Computed values

r2SCAN with spin–orbit coupling gives SrMnBi2 (I4/mmm, #139) a magnetic anisotropy constant of 1.70 MJ/m³ and a magnetic anisotropy energy of 1.3 meV per magnetic atom.